Calculated properties

We ran r2SCAN on BeMn2Si3 in P4mm, #99 and found that its volume of the unit cell (6 atoms) is 63.18 Å³.
We ran PET-OMat-S (machine-learned potential) on Ni3In2Bi2 in C2/m and found that its unit cell volume is 279.8 Å³ and its number of atoms in the cell is 14.
When Ag5O6Pb2 in C2, #5 is calculated with r2SCAN, the volume of the unit cell (26 atoms) is 415.2 Å³.
When Cd4Hg3S2Se5 in R3m, #160 is calculated with PET-OMat-S (machine-learned potential), the unit cell volume (hexagonal axes) is 978.3 Å³ and the number of formula units Z is 3.
When Li2N5Ti4 in C2/m, #12 is calculated with r2SCAN, the volume of the conventional unit cell is 227.0 Å³ and the number of formula units Z is 2.
We ran GAM on PtTi2 in I4/mmm, #139 and found that its cell volume V is 96.94 Å³ and its number of formula units Z is 2.
We ran Stillinger-Weber (force field) on ordered ZnS0.5Te0.5 in P3m1, #156 and found that its unit-cell volume is 97.12 Å³ and its number of atoms in the cell is 4.
When Au4CuGaAs in P4/mmm is calculated with r2SCAN, the conventional cell volume (7 atoms) is 123.1 Å³.